sodium zinc niobium oxide NaZnNb₃O₉ (space group Cc) by PBE0 → cell volume V 681.0 Å³, number of formula units Z 4, volume per atom 12.16 Å³
PbSi₄C₅ (space group R3m) by PET-MAD-S 1.6 (machine-learned potential) → unit cell volume (hexagonal axes, Z = 3) 355.6 Å³
LiSrF3 (space group Pm-3m) by r2SCAN+rVV10 → unit-cell volume (5 atoms) 54.65 Å³
C₁₈H₈N₄O₂ (space group C2/m) by rVV10 → volume of the conventional unit cell (Z = 2) 613.5 Å³
HfSnS4 (space group Imma) by LAK → unit-cell volume 576.6 Å³, number of atoms in the cell 24
CdZnSSe (space group R3m) by DFT-LDA → volume of the conventional unit cell (hexagonal axes) 271.3 Å³, number of formula units Z 3, volume per atom 22.61 Å³
intermetallic Co₃Mn (space group Pm3̄m) by DFT (PBEsol) (remark: doubtful) → unit cell volume 40.17 Å³, number of atoms in the cell 4
MgHg2Zn2Se5 (space group R3m) by PET-OMat-S (machine-learned potential) → volume of the conventional unit cell (hexagonal axes) 812.9 Å³, number of formula units Z 3, volume per atom 27.10 Å³
titanium vanadium carbide TiV₂C₃ (space group C2/m) by r2SCAN meta-GGA → unit-cell volume 222.5 Å³, number of formula units Z 4
LiMgB (space group P63/mmc) by r2SCAN meta-GGA → cell volume V 179.3 Å³, number of atoms in the cell 12
Pd4CoNi (space group P4/nmm) by DFT (PBEsol) → unit-cell volume 159.8 Å³, number of atoms in the cell 12, volume per atom 13.31 Å³
magnesium tin arsenide Mg₁₁SnAs₈ (space group P3̄m1) by r2SCAN+rVV10 → cell volume V (Z = 1) 433.4 Å³, volume per atom 21.67 Å³
InZnGeN₃ (space group P2₁) by r2SCAN meta-GGA → unit cell volume (24 atoms) 304.1 Å³
Ni₃Se₂S (space group Cm) by r2SCAN meta-GGA → volume of the conventional unit cell (12 atoms) 183.8 Å³, volume per atom 15.32 Å³
intermetallic ZrNbMo (space group P3m1) by optPBE-vdW → cell volume V (Z = 1) 56.11 Å³
lanthanum gold silver germanide LaAuAgGe₂ (space group I4̄m2) by MACE-MPA-0 (machine-learned potential) → cell volume V (10 atoms) 212.9 Å³
CoGa2Al (space group Cmcm) by r2SCAN meta-GGA → unit-cell volume (Z = 4) 222.1 Å³
Ti3IrRh2 (space group P4/mmm) by HISS → volume of the unit cell 87.78 Å³, number of formula units Z 1
intermetallic Ni₅PdAgBi (space group Amm2) by r2SCAN meta-GGA → unit cell volume (16 atoms) 216.3 Å³, volume per atom 13.52 Å³
SmNi4Cd (space group F-43m) by r2SCAN meta-GGA → cell volume V (24 atoms) 345.4 Å³
AlAuSeS (space group Cm) by PBEsol+D3(BJ) → conventional cell volume (Z = 6) 482.8 Å³
Na2VOF4 (space group C2/c) by r2SCAN+U → unit cell volume 827.5 Å³, number of atoms in the cell 64, volume per atom 12.93 Å³
beta-AuTi₃ (space group Pm3̄n) by DFT-LDA → cell volume V 124.6 Å³, number of formula units Z 2
Cu5In4 (space group I4/mmm) by DFT (PBEsol) → volume of the unit cell 293.7 Å³, number of atoms in the cell 18